Computed values

formula	symmetry	method	reflectivity at 450 nm [%]	reflectivity at 550 nm [%]	reflectivity at 633 nm [%]	reflectivity at 650 nm [%]
LaHfN$_2$	R$\bar{3}$m	DFT-r2SCAN	15	13	42	50
HfTi3Zn2	P4/mmm	DFT-r2SCAN	50	55	56	56
Mg$_2$Ni$_3$Ga	R$\bar{3}$m	DFT-r2SCAN	50	56	64	66
LaScNi2	R-3m	DFT-r2SCAN	52	58	64	63